Computed values

ZnIrFeTa [#216]
functional: r²SCAN + spin-orbit coupling
anisotropy constant K: -8.37 MJ/m³
magnetocrystalline anisotropy energy: -3.0 meV per magnetic atom

Rb2In2Te6O16 [#2], O vacancy, site 2i at 0.27 0.89 0.15
functional: HSE06
remark: further charges may be stable
(+2/+1) thermodynamic transition level above the valence band edge: 2.04 eV
(+2/+1) thermodynamic transition level below the conduction band edge: 2.27 eV
(+1/0) thermodynamic transition level above the valence band edge: 2.30 eV
(+1/0) thermodynamic transition level below the conduction band edge: 2.01 eV